First-principles data

| compound | space group | case | theory | result |
|---|---|---|---|---|
| BaMg3La2 | P4/mmm | - | DFT (r2SCAN) | electronic DOS in a window of about ±0.2 eV centered on the Fermi energy 0.921 states/eV per atom; ħω_p (directional average) 2.834 eV; intraband plasma energy for polarisation parallel to the basal plane 2.921 eV; Drude ħω_p (c-axis component) 2.650 eV; mean ρ0 × λ over crystal directions 22.27 10⁻¹⁶ Ω m²; basal-plane ρλ 20.65 10⁻¹⁶ Ω m² |
| Co₂(AsO₄)Cl | P2₁/m | - | r2SCAN+U shifted to the HSE06 gap | refractive index (589 nm, 28° from c) 1.86; refractive index n along [010] at λ = 589 nm 1.86; real part of the refractive index at 589 nm with the electric field 29° off the a axis 1.92 |
| CuHg₂BS₄ | I4̄ | fluorine-on-sulfur substitution | r2SCAN with HSE06 band edges | (+1/-1) defect level above the top of the valence band 0.83 eV; (+1/-1) defect level below the bottom of the conduction band 0.42 eV |
| Zr₅Si₃ | I4/mcm | - | DFT (r2SCAN) | C11 274 GPa; C12 58.8 GPa; C13 86.7 GPa; C33 177 GPa; C44 79.3 GPa; C66 87.9 GPa |
| CoPdAu6 | Fm-3m | double counting: fixed, bands: r2scan, kelvin: 600 | r2SCAN+DMFT at 600 K with a fixed double counting, paramagnetic | DMFT-calculated electronic gap of the paramagnet 0.0 eV; maximum single-axis long-lived local moment of the paramagnetic phase from DMFT 1.80 Bohr magnetons; largest instantaneous local magnetic moment along one axis from DMFT 1.94 Bohr magnetons |
| Rb₂KInBr₆ | P2₁/c | - | r2SCAN+rVV10 | modulus of the potassium nuclear quadrupole coupling e²Qq/h 0.688 MHz; highest-frequency K NQR line 0.356 MHz; electric field gradient (EFG) Vzz at indium nuclei 1.33 ×10²¹ V/m²; EFG asymmetry parameter η at the In site 0.41; modulus of the indium nuclear quadrupole coupling e²Qq/h 24.8 MHz; highest-frequency In NQR line 4.08 MHz |
| Cu₂ScInO₄ | P3̄m1 | hydrogen interstitial, growth conditions giving the lowest defect formation energy | r2SCAN with HSE06 band edges | E_f(q = +1, EF = E_VBM) 0.56 eV; E_f(q = 0, EF = E_VBM) 1.69 eV; E_f(q = -1, EF = E_VBM) 3.87 eV |
| La₂RhC | Immm | - | DFT (PBEsol) | enthalpy of formation -0.27 eV/atom |
| Fe₃Co₂ | P3̄m1 | -1.5% biaxial strain parallel to (0001) | DFT (PBEsol) | out-of-plane strain ε⊥ for the (0001) orientation 1.202 % |
| InUI₆ | R3̄ | - | r2SCAN+U | magnitude of the U spin magnetic moment with spin-orbit coupling 2.67 Bohr magnetons |
| KGdHfO₄ | Cmcm | - | DFT (r2SCAN) | magnetic moment 0.00 μB per atom |
| Rh₆Ga₅Sn | Cmmm | - | DFT (r2SCAN) | unscreened intraband plasma energy 5.66 eV; minimum unscreened plasma energy over polarizations 4.87 eV; lowest plasmon energy 18.53 eV; solar absorptance of an opaque sample 44 %; luminous transmittance T_lum for a 10 nm thin film 29 %; spectral width of the hyperbolic regime 0.00 eV |